DFT results

formula & symmetry & case & method & remark & result \\
\hline
orthorhombic Sr$_2$ZnHfS$_5$ & Cmc2$_1$ & holes & HSE06+SOC & - & maximum power factor divided by relaxation time at 300 K 6.5 ×10¹⁰ W/(m K² s); maximum power factor divided by relaxation time at 600 K 15 ×10¹⁰ W/(m K² s); maximum power factor divided by relaxation time at 900 K 23 ×10¹⁰ W/(m K² s) \\
monoclinic Rb$_2$NaTlI$_4$ & P2/m & - & LDA & - & average electron effective mass 0.45 m_0 \\
SrBiPuO6 & P-31c & - & r2SCAN & - & valence-band separation E$_{v1}$ − E$_{v2}$ within the VBM spin channel 0.00 eV \\
monoclinic Ba$_2$SrAl$_2$As$_4$ & C2/m & calculated at 600 K & r2SCAN+rVV10 & - & 3rd-order/2nd-order force ratio in percent for thermal displacements with classical statistics 27; four-phonon scattering as a percentage of all scattering of heat-carrying phonons 12; percent of lattice heat conduction due to interband phonon tunneling 10 \\
triclinic AgMoF$_6$ & P$\bar{1}$ & - & r2SCAN+U & - & 45 component of the elastic stiffness tensor in Voigt notation -1.5 GPa; 46 component of the elastic stiffness tensor in Voigt notation -2.6 GPa; 56 component of the elastic stiffness tensor in Voigt notation -3.5 GPa \\
BaZrAg & P4/nmm & - & HSE06 & - & electronic density of states near the Fermi level (within about 0.2 eV) 1.136 states/eV per atom \\
WHf3Se8 & P-6m2 & - & rVV10 & - & electronic density of states near the Fermi level (within about 0.4 eV) 0.257 states/eV per atom; polycrystalline shear modulus in the Voigt-Reuss-Hill approximation 18.18 GPa; Young's modulus (Voigt–Reuss–Hill average) 47.42 GPa; elastic stiffness constant C$_{11}$ 123.8 GPa; elastic stiffness constant C$_{12}$ 46.48 GPa; elastic stiffness constant C$_{13}$ 11.01 GPa \\
Zr5Ge3 & P63/mcm & - & r2SCAN+rVV10 & - & volume per atom 19.7 Å³ per atom \\
monoclinic Na$_2$ZnO$_2$ & P2$_1$/c & - & r2SCAN & - & Zn–O nearest-neighbor distance 1.91 angstrom; Na–O nearest-neighbor distance 2.29 angstrom \\
rhombohedral ordered Cd$_{0.25}$Zn$_{0.75}$Se$_{0.5}$Te$_{0.5}$ & R3m & - & Stillinger-Weber (force field) & - & elastic stiffness constant C$_{44}$ 22.24 GPa; Voigt-Reuss-Hill Poisson ratio ν$_{VRH}$ 0.311; speed of sound (longitudinal, polycrystalline) 4.123 km s⁻¹; isotropic aggregate V$_S$ 2.158 km s⁻¹; Debye temperature Θ$_D$ from the average sound velocity 240.5 K \\
orthorhombic La$_3$Mg$_2$Pt$_2$AuIn & Amm2 & - & r2SCAN & - & Mg–Au nearest-neighbor distance 2.77 angstrom; Au–In nearest-neighbor distance 2.89 angstrom; Mg–Pt nearest-neighbor distance 2.97 angstrom; La–Pt nearest-neighbor distance 3.11 angstrom \\
MgGa2SiAs4 & I-42m & C on As's site & r2SCAN with HSE06 band edges & further charges may be stable & (0/-) acceptor level above the valence band 0.10 eV; (0/-) acceptor level below the conduction band 1.45 eV \\